r²SCAN run on YAu11In (C2/m) finished: mean Bader charge (Y) = 1.96 e, mean Bader charge (Au) = -0.26 e, mean Bader charge (In) = 0.92 e